Within r2SCAN+rVV10, KTcBrCl$_6$ (C2, No. 5) is found to have a number of electrons in occupied 3p states per Cl atom of 5.4 and a VBM-referenced center of mass of the occupied Cl 3p partial DOS of -2.37 eV.
La$_3$YGe$_2$ (Immm, No. 71) was studied in r2SCAN, where its V$_{zz}$ at the Y nucleus equals 10.6 ×10²¹ V/m², its asymmetry parameter of the electric field gradient at Y equals 0.68, its V$_{zz}$ at the Ge nucleus equals 3.24 ×10²¹ V/m², its asymmetry parameter of the electric field gradient at Ge equals 0.90, its magnitude of C$_Q$(Ge) equals 15.3 MHz and its maximum germanium nuclear quadrupole resonance (NQR) frequency equals 2.38 MHz.
Within BLYP, TiRhCuAl (F-43m, No. 216) is found to have an E$_f$ of -0.65 eV per atom.
Within r2SCAN+rVV10 and r2SCAN, AlSiAsS (P3m1, No. 156) is found to have an average ħω_LO of 51 meV.
Ba$_3$GeO$_4$ (Pmn2$_1$, No. 31) was studied in r2SCAN+rVV10, where its E$_f$ equals -2.52 eV per atom.
Within HSE06, the (11-1) surface plane of dolerophanite (copper oxysulfate) (outermost layer a half-occupied layer of Cu, subsurface O, O, S and CuO$_2$, from the bulk band edges) is found to have an E$_{vac}$ − E$_{VBM}$ of 7.95 eV.
Within PBEsol, BaIn2S2Se2 (Cccm) is found to have a lowest q = 0 optical phonon frequency ν$_{opt}$ (minus sign if imaginary) of 40.05 cm-1, a mean high-frequency relative permittivity of 6.104 and a n$_∞$ (orientational average) of 2.471.
C$_6$H$_4$N$_4$O$_3$Zn (P2$_1$/c, No. 14) was studied in r2SCAN+rVV10, where its m* of holes at 13° from the a-axis equals 8.2 m_0, its m$_h$* (13° from c*) equals 15 m_0 and its m*$_h$,b equals 16 m_0.
Cu$_2$SiS$_2$Te (Imm2, No. 44) was studied in LDA, where its conduction-band effective mass equals 0.27 m_0.
Holes in Bi4V2O11 (Cm) was studied in HSE06 with spin–orbit coupling, where its Seebeck coefficient (1e+18 cm⁻³ doping, 900 K) equals 778 μV K⁻¹, its Seebeck coefficient (1e+19 cm⁻³ doping, 900 K) equals 580 μV K⁻¹, its Seebeck coefficient (1e+20 cm⁻³ doping, 900 K) equals 382 μV K⁻¹ and its Seebeck coefficient (1e+21 cm⁻³ doping, 900 K) equals 186 μV K⁻¹.
TaRu/SiGe(100) was studied in r2SCAN with HSE06 band edges (remark: this method failed its lab check), where its φ$_{Bn}$ equals 0.79 eV and its φ$_{Bp}$ equals 0.25 eV.
Within r2SCAN, Ca$_3$Ga$_3$SbSi$_2$O$_{14}$ (P321, No. 150) is found to have a wavenumber shift per unit pressure of the highest-lying mode of 3.6 cm-1/GPa, a mode Grüneisen parameter γ of the highest optical phonon of 0.41, a lowest mode Grüneisen parameter γ$_i$, excluding modes below 50 cm-1 of -2.0 and an incompressibility of 115 GPa.
CIPS (CuInP2S6) (Cc) was studied in r2SCAN+rVV10 shifted to the HSE06 gap, where its long-wavelength refractive index equals 2.54, its high-frequency dielectric constant ε$_∞$ equals 6.43, its refractive index at 589 nm equals 2.70, its long-wavelength birefringence equals 0.353, its Δn(589 nm) equals 0.433 and its direct absorption edge (α = 1 μm⁻¹) equals 2.79 eV.
Within r2SCAN, HfTiSn (P6$_3$/mmc, No. 194) is found to have a magnitude of m$_s$(Ti) with SOC of 0.34 μ_B.
a trigonal zirconium diselenide (0001)/rhombohedral Bi$_2$Te$_2$Se(0001) heterostructure was studied in r2SCAN+rVV10 with HSE06 band edges, where its VBM of ZrSe$_2$ relative to Bi$_2$Te$_2$Se equals -0.282 eV and its CBM of ZrSe$_2$ relative to Bi$_2$Te$_2$Se equals 0.267 eV.
Within r2SCAN with HSE06 band edges, the point defect V$_{Ga}$ in ordered Ga$_{0.5}$Al$_{1.5}$O$_3$ (P-1, No. 2) (remark: further charges may be stable) is found to have a ZPL position for hole capture by a center of charge -3 of 3.08 eV, a Franck–Condon shift for hole capture at charge -3 of 0.74 eV, an average phonon energy ⟨ħω⟩ for hole trapping at a defect of charge -3 of 70 meV, a HR factor S, lower limit (h⁺ capture, charge state -3) of 10.5, a classical barrier height E$_b$ for nonradiative h⁺ capture at q = -3 of 1.85 eV and a vertical emission energy for radiative hole capture by the -3 state of 2.34 eV.
NiRhPtGe (Fmmm, No. 69) was studied in r2SCAN, where its m(Ni) equals 0.58 μ_B, its m(Rh) equals 0.33 μ_B and its m(Pt) equals 0.11 μ_B.
Hf$_2$Ti$_2$O (P-3m1, No. 164) was studied in HSEsol, where its lowest q = 0 optical phonon frequency ν$_{opt}$ (minus sign if imaginary) equals 80.88 cm-1.
Within r2SCAN, Pd$_2$TaAl (P4/mmm, No. 123) is found to have a free-carrier plasma energy without interband screening of 6.29 eV, a minimum principal-axis bare plasma energy ħω_p,min of 5.65 eV, a lowest-energy plasmon of 17.39 eV, a quasi-static Q$_{LSPR}$ (−ε$_1$/ε$_2$) at 633 nm of 0.52, a total solar absorptance of an opaque surface of 37 % and a daylight transmission at 10 nm thickness of 39 %.
CrNi5 (P-62m) was studied in PBEsol, where its polycrystalline transverse sound velocity equals 3.113 km/s and its Debye temperature from elastic constants equals 476.4 K.
Zr$_6$CoGa$_2$ (P-62m, No. 189) was studied in r2SCAN, where its average self-force constant of Zr equals 114 N/m, its average self-force constant of Co equals 96 N/m and its average self-force constant of Ga equals 100 N/m.
Within r2SCAN+U shifted to the HSE06 gap, In$_2$AlCrO$_6$ (R3, No. 146) is found to have a refractive index at 589 nm (E ⊥ c) of 2.07 and a refractive index at 589 nm for light polarized along c of 2.01.
Within r2SCAN+rVV10, C2/m Ga2O3(100) on R-3 Y6WO12(11-20) is found to have a work of separation of 0.943 J m⁻², a shortest interfacial contact distance of 1.87 Å and a potential step due to the interface dipole of 1.36 eV.
C5N4 (R3c) was studied in r2SCAN+D3(BJ) (remark: doubtful), where its hole conductivity effective mass (directional harmonic mean) equals 2.916 m_0.